According to GGA-PBEsol, LaAlO3 (#160) has a volume of the unit cell (hexagonal axes, Z = 3) of 201.1 Å³ and a volume per atom of 13.41 Å³.
At the r²SCAN level, NaTlNpF6 (#163) shows a cell volume V (Z = 2) of 360.5 Å³.
According to GGA-PBEsol, Pb2ZrTiO6 (#99) has a cell volume V (10 atoms) of 135.4 Å³.
According to rev-vdW-DF2, SbO2 (#33) has a unit cell volume (24 atoms) of 318.5 Å³.
At the GGA-PBEsol level, Nb4W2Si3Ge (#8) shows a volume of the unit cell of 610.8 Å³ and a number of formula units Z of 4.
According to r2SCAN+SOC, NbTe (#187) has a cell volume V (Z = 1) of 43.35 Å³.
At the PET-MAD-S 1.6 (machine-learned potential) level, zinc-blende AlP (#216) shows a unit cell volume of 164.2 Å³ and a number of formula units Z of 4.
According to r2SCAN+rVV10, Li3AlF6 (#225) has a unit cell volume of 399.6 Å³ and a number of atoms in the cell of 40.
At the r²SCAN level, Ta3GaB4 (P-6m2) shows a cell volume V (16 atoms) of 177.9 Å³.
At the r²SCAN level, Sr2Ni3Sn2 (#51) shows a unit cell volume (Z = 2) of 316.4 Å³.
At the r2SCAN+rVV10 level, KPbGeBr5 (#15) shows a unit cell volume of 1132 Å³ and a number of atoms in the cell of 32.
According to r²SCAN, MnAgAu4Al2 (R-3m) has a volume of the conventional unit cell (hexagonal axes) of 394.1 Å³, a number of formula units Z of 3 and a volume per atom of 16.42 Å³.
According to PET-OMat-S (machine-learned potential), ScNb3 (P2/m) has a unit-cell volume of 76.97 Å³, a number of atoms in the cell of 4 and a volume per atom of 19.24 Å³.
At the GGA-PBEsol level, MgHfO3 (#99) shows a unit cell volume of 67.16 Å³, a number of atoms in the cell of 5 and a volume per atom of 13.43 Å³.
According to r²SCAN, MnAgZn (#129) has a cell volume of 82.25 Å³ and a number of atoms in the cell of 6.
According to GGA-PBEsol, In2ZrCl6 (#12) has a volume of the conventional unit cell of 494.8 Å³, a number of atoms in the cell of 18 and a volume per atom of 27.49 Å³.
According to LDA, WZrSe4 (Pmn21) has a unit-cell volume of 257.0 Å³ and a number of formula units Z of 2.
According to r²SCAN, La6Mg23P (#225) has a unit cell volume of 3116 Å³ and a number of formula units Z of 4.
At the WC level, B2 LiAu shows a unit cell volume of 28.86 Å³ and a number of formula units Z of 1.
At the CHGNet 0.3.0 (machine-learned potential) level, IrAg (#65) shows a cell volume of 65.00 Å³, a number of formula units Z of 2 and a volume per atom of 16.25 Å³.
According to r²SCAN, Ba3Ni2O7 (#139) has a conventional cell volume (Z = 2) of 324.0 Å³ and a volume per atom of 13.50 Å³.
According to r2SCAN+rVV10, Zr3Pd4 (#148) has a unit-cell volume (hexagonal axes) of 750.1 Å³, a number of atoms in the cell of 42 and a volume per atom of 17.86 Å³.
At the LDA level, TaF4 (#139) shows a volume of the unit cell of 120.1 Å³ and a number of formula units Z of 2.
According to PET-MAD-S 1.6 (machine-learned potential), CuGaAsF (I212121) has a unit-cell volume (Z = 4) of 323.4 Å³.
At the r2SCAN+rVV10 level, TlSH (#11) shows a conventional cell volume (6 atoms) of 123.3 Å³.
At the r²SCAN level, ScAlN2 (#123) shows a cell volume of 40.22 Å³ and a number of formula units Z of 1.
At the GGA-PBE level, Zr3Ta2ReSi3 (#129) shows a cell volume V (18 atoms) of 320.9 Å³.
At the r²SCAN level, TaWCo3 (#9) shows a unit cell volume of 254.6 Å³ and a number of formula units Z of 4.
At the HSE level, Ba3Sr3Zn2CdGa3 (Imm2) shows a unit cell volume of 791.0 Å³, a number of atoms in the cell of 24 and a volume per atom of 32.96 Å³.
At the MACE-MPA-0 (machine-learned potential) level, InSbS2 (#166) shows a volume of the conventional unit cell (hexagonal axes, Z = 3) of 305.5 Å³.
According to r2SCAN+D3(BJ), BiSbTe2I2 (Pm) has a volume of the unit cell of 225.3 Å³ and a number of atoms in the cell of 6.
According to revPBE, TaHfC2 (#123) has a unit cell volume (Z = 1) of 47.95 Å³.